Simulation summary

Zr4Co3Al16 (#123) by DFT-r2SCAN → g(EF) 0.34 per eV per atom